* orthorhombic TaIn2O5 (Cmmm): r2SCAN density ρ 6.34 g/cm^3, decomposition energy ΔEd (compound minus competing phases) 124 meV atom⁻¹, E_coh 5.61 eV per atom
* tetragonal Au2Co2WTa2 (I4/mmm): r2SCAN density ρ 16.34 g/cm^3, decomposition energy ΔEd (compound minus competing phases) 91 meV atom⁻¹, E_coh 5.77 eV per atom, electronic density of states at the Fermi level N(EF) 0.59 per eV per atom
* NiAs-type FeSb (P63/mmc): r2SCAN density ρ 7.99 g/cm^3; vs measured: density = 8.05 g/cm³ (hexagonal, X-ray diffraction)
* Mg2AlSbN4 (I-4): r2SCAN+rVV10 density ρ 4.20 g/cm^3, decomposition energy ΔEd (compound minus competing phases) 28 meV atom⁻¹, E_coh 4.52 eV per atom
* trigonal Al15Ga32InO72 (P3): r2SCAN density ρ 5.78 g/cm^3, decomposition energy ΔEd (compound minus competing phases) 27 meV atom⁻¹, E_coh 5.37 eV per atom
* triclinic WLuO4Cl (P-1): r2SCAN density ρ 6.46 g/cm^3, decomposition energy ΔEd (compound minus competing phases) -19 meV atom⁻¹, E_coh 6.37 eV per atom
* cubic W3AlScO12 (P2_13): r2SCAN density ρ 4.48 g/cm^3, decomposition energy ΔEd (compound minus competing phases) 17 meV atom⁻¹, E_coh 6.54 eV per atom
* 58.4ZnO-18.4MgO-8.1In2O3-15.1WO3 glass (mol%): r2SCAN+rVV10 (remark: a learned potential made the glass) density ρ 6.019 g/cm^3, Young modulus 95.479 GPa, mean cation coordination number 4.794, average bond distance 2.010 angstrom, ΔE_form -1.969 eV per atom
* Ba2PdZn3Ga4 (P-4m2): r2SCAN density ρ 6.50 g/cm^3
* rhombohedral GeAs2Te4 (R-3m): r2SCAN+rVV10 density ρ 6.32 g/cm^3, E_coh 2.89 eV per atom; vs measured: density = 6.26 g/cm³ (trigonal, X-ray density)
* rhombohedral PtRuGe2Si2 (R-3m): r2SCAN density ρ 8.400 g/cm^3, average nearest-neighbor distance 2.508 angstrom, lattice parameter a 4.052 angstrom, unit-cell edge length c 20.75 angstrom, average nearest-neighbor distance at the 8-coordinate Pt site 2.536 angstrom
* Si0.95B0.05O0.608N0.912 glass: r2SCAN+rVV10 (remark: a learned potential made the glass) density ρ 2.817 g/cm^3, Young modulus 182 GPa, mean cation coordination number 3.96, average bond distance 1.696 angstrom, ΔE_form -1.71 eV per atom